Computed values

DFT (r2SCAN) predicts that MgTiPd₂Cu₂Al₂ in P4̄m2 has an elastic stiffness C11 of 235 GPa, an elastic stiffness C12 of 58.1 GPa, an elastic stiffness C13 of 111 GPa, an elastic stiffness C33 of 172 GPa, an elastic stiffness C44 of 79.5 GPa and an elastic stiffness C66 of 23.7 GPa.

DFT (r2SCAN) gives CaSb10O10S6 in C2/c an average Bader volume per Ca atom of 11.7 Å³, an average Bader volume per Sb atom of 23.2 Å³, an average Bader volume per O atom of 14.4 Å³ and an average Bader volume per S atom of 28.6 Å³.

DFT (r2SCAN) gives Cd₂Au₂O₇ in Fd3̄m a ρ of 9.06 g cm⁻³, an E_hull (compound itself excluded from the hull) of 141 meV atom⁻¹ and a cohesive energy (E_coh) of 3.09 eV/atom.

hybrid DFT (HSE06) predicts that Ti₆HfV₂In₃ in Cmmm has an average DOS within approximately ±0.4 eV of the Fermi level of 0.666 states/eV per atom.

r²SCAN with HSE06 band edges predicts that antisite Ag on the K sublattice (AgK) in K₂AgSb₃O₉ in Pn3̄ (in the growth that favours it most) has a formation energy (E_F = E_g/2) of 0.28 eV.

r²SCAN with spin–orbit coupling gives RbPt₂Se₃ in R3̄m (remark: The undoped crystal's own electrons and holes change the coefficient by 10 μV/K or more up to 10¹⁹ per cm³ at 900 K, and the second set's often at heavier doping and lower temperature too. Those values, of which some even have their sign reversed, hang on the gap, and on giving electrons and holes the same relaxation time. r2SCAN usually makes a gap too narrow. HSE06 gives these bands a gap of 1.53 eV) a Seebeck tensor component S_aa at 600 K without doping of -616 μV/K, a Seebeck tensor component S_aa at 900 K without doping of -452 μV/K, a c-axis Seebeck coefficient α_c (undoped, T = 600 K) of -501 μV/K and a c-axis Seebeck coefficient α_c (undoped, T = 900 K) of -421 μV/K.

r²SCAN+rVV10 with HSE06 band edges predicts that SiC(110) (F4̄3m)/cubic Cu₃VS₄(110) has a valence-band offset (SiC minus Cu₃VS₄) of -0.56 eV and a conduction-band offset (SiC minus Cu₃VS₄) of -0.34 eV.

r²SCAN with hybrid band edges predicts that a-Sn₀.₉Zr₀.₁O₂ in contact with 1L-MoSe₂ (remark: a learned potential made the glass; this method failed its lab check) has a conduction-band offset (Sn₀.₉Zr₀.₁O₂ minus MoSe₂) of -1.547 eV and a valence-band offset (MoSe₂ minus Sn₀.₉Zr₀.₁O₂) of 3.233 eV.

DFT (r2SCAN) gives Cu₄VSe₄ in P4̄3m a compression modulus of 74 GPa.

DFT (r2SCAN) gives calcium silicon nitride in I4̄2d (remark: signs depend on the cell's orientation) an electro-optic coefficient r63 of -3.13 pm/V and an electro-optic coefficient r41 of -1.69 pm/V.

r²SCAN+rVV10 predicts that a cubic Si(100)/cubic InAs(100) stack has a minimum interfacial distance of 2.33 Å.

r²SCAN+rVV10 predicts that C9H6BrClS in P21/c has a distance to the convex hull of 159 meV atom⁻¹, a cohesive energy (E_coh) of 4.98 eV/atom and a ρ of 1.98 g cm⁻³.